First-principles data

Crystal & Space group & System & Method & Remark & Result \\
\hline
AuSb$_{2}$Sn$_{4}$ & C2/m, monoclinic & (110) surface plane, film thickness 7.9 Å & r²SCAN & - & DOS near E$_{F}$ (about ±0.2 eV) 0.326 states/eV per atom \\
U3Si & I4/mcm & (101) surface, 9.7 Å film & HSE & - & DOS near E$_{F}$ (about ±0.2 eV) 1.009 states/eV per atom \\
beta-MoB & Cmcm & +3.6% biaxial strain in the (100) plane, other dimensions held & GGA-PBEsol & - & DOS near E$_{F}$ (about ±0.2 eV) 0.497 states/eV per atom; Fermi-surface average of v$_{F}$ 5.495 10⁵ m/s; E(ε) − E(0) 58.31 meV per atom; average of the two in-plane principal stresses (tension taken as positive) 23.41 GPa \\
Ag$_{3}$Te$_{2}$ & P-42$_{1}$m, tetragonal & (001) surface plane, film thickness 10.2 Å & BEEF-vdW & - & DOS near E$_{F}$ (about ±0.2 eV) 0.622 states/eV per atom \\
CuGaPt$_{2}$ & Fm-3m, cubic & - & HSEsol & - & DOS near E$_{F}$ (about ±0.2 eV) 0.384 states/eV per atom; Fermi-surface average of v$_{F}$ 7.465 10⁵ m/s \\
W2IrPt & Cmmm & - & r²SCAN & - & DOS near E$_{F}$ (about ±0.2 eV) 0.542 states/eV per atom; Fermi-surface average of v$_{F}$ 5.120 10⁵ m/s; directionally averaged bare plasma frequency 6.207 eV; mean ρ$_{0}$ × λ over crystal directions 9.091 10⁻¹⁶ Ω m²; total-energy difference E − E_Pmm2 52.08 meV per atom \\
MoSi$_{4}$W & Cmmm, orthorhombic & - & DFT-LDA & - & DOS near E$_{F}$ (about ±0.2 eV) 0.085 states/eV per atom \\
Bi$_{2}$Cd$_{4}$O & I4/mmm, tetragonal & - & vdW-DF-C09 & - & DOS near E$_{F}$ (about ±0.2 eV) 0.311 states/eV per atom \\
Cr2PtB2 & Immm & on the lattice of Cr2NiB2 & HSEsol & - & DOS near E$_{F}$ (about ±0.2 eV) 0.347 states/eV per atom \\
In$_{4}$Pd$_{5}$Zr & P4/mmm, tetragonal & (110) surface plane, film thickness 9.4 Å & GGA-PBEsol & doubtful & DOS near E$_{F}$ (about ±0.2 eV) 0.454 states/eV per atom \\
Al$_{3}$Cu$_{2}$Ni & P-3m1, trigonal & - & HSE & - & DOS near E$_{F}$ (about ±0.2 eV) 0.146 states/eV per atom \\
Co$_{2}$Cu$_{3}$NiSn$_{2}$ & Pm, monoclinic & - & GGA-PBEsol & - & DOS near E$_{F}$ (about ±0.2 eV) 0.756 states/eV per atom; spin polarisation of the electronic states near the Fermi level -36.88 %; largest local spin magnetic moment μ$_{spin}$ 1.011 μ_B \\
Hf3Se4Te2 & C2/m & at 0.5 GPa & rev-vdW-DF2 & - & DOS near E$_{F}$ (about ±0.2 eV) 0.157 states/eV per atom \\
Ti6InGe & P-6m2 & - & WC & - & DOS near E$_{F}$ (about ±0.2 eV) 0.859 states/eV per atom \\
Ag$_{2}$Sc$_{3}$Si$_{4}$ & C2/m, monoclinic & in the Sc$_{3}$Cu$_{2}$Si$_{4}$ lattice & r²SCAN & - & DOS near E$_{F}$ (about ±0.2 eV) 0.303 states/eV per atom \\
Se$_{6}$TaW$_{2}$ & Cm, monoclinic & - & mBEEF & - & DOS near E$_{F}$ (about ±0.2 eV) 0.381 states/eV per atom \\